{"formula": "CdZnNF", "sg": "P3m1", "xc": "SevenNet-0 (machine-learned potential)", "conventional cell volume [Å³]": 65.81, "number of formula units Z": 1}
{"formula": "Al₁₀Ga₃O₁₇", "sg": "R3̄m, #166", "xc": "r2SCAN", "volume of the conventional unit cell (hexagonal axes) [Å³]": 941.4, "number of formula units Z": 3, "volume per atom [Å³]": 10.46}
{"formula": "HfZrS₃Te", "sg": "Cm, #8", "xc": "rev-vdW-DF2", "unit cell volume [Å³]": 589.4, "number of formula units Z": 4}
{"formula": "δ′-LiAl3", "sg": "Pm-3m", "xc": "rev-vdW-DF2", "unit cell volume [Å³]": 64.96, "number of atoms in the cell": 4}
{"formula": "Pd₁₂Sr", "sg": "I4/mmm, #139", "xc": "r2SCAN", "cell volume [Å³]": 432.9, "number of formula units Z": 2}
{"formula": "Al₄SiC₂", "sg": "Fd3̄m, #227", "xc": "r2SCAN", "cell volume V (Z = 8) [Å³]": 777.8}
{"formula": "La₂BaP", "sg": "R3̄m, #166", "xc": "r2SCAN+rVV10", "unit-cell volume (hexagonal axes, 12 atoms) [Å³]": 482.3}
{"formula": "SnCd₂S₂Te", "sg": "P3m1, #156", "xc": "HSE06", "volume of the unit cell [Å³]": 189.4, "number of atoms in the cell": 6}
{"formula": "GaAl3BAs5", "sg": "R3m", "xc": "r2SCAN", "cell volume (hexagonal axes) [Å³]": 632.5, "number of atoms in the cell": 30, "volume per atom [Å³]": 21.08}
{"formula": "SnMg₁₄Li", "sg": "Amm2, #38", "xc": "PBEsol", "cell volume [Å³]": 709.9, "number of atoms in the cell": 32, "volume per atom [Å³]": 22.19}
{"formula": "BeOs₂Ti", "sg": "Fm3̄m, #225", "xc": "PBEsol", "cell volume [Å³]": 204.8, "number of formula units Z": 4}
{"formula": "In₃CuLa", "sg": "I4mm, #107", "xc": "PBEsol", "unit cell volume [Å³]": 232.2, "number of formula units Z": 2}
{"formula": "In₂Ni₃Sb", "sg": "P6̄m2, #187", "xc": "r2SCAN", "volume of the unit cell (6 atoms) [Å³]": 102.4, "volume per atom [Å³]": 17.06}
{"formula": "Zn₂C", "sg": "Fm3̄m, #225", "xc": "PET-OMat-S (machine-learned potential)", "unit cell volume (Z = 4) [Å³]": 142.5}
{"formula": "wurtzite CdSe", "sg": "P63mc", "xc": "SCAN", "cell volume (Z = 2) [Å³]": 114.2}
{"formula": "TaAl2", "sg": "Cmmm", "xc": "LDA", "unit cell volume (Z = 4) [Å³]": 186.2}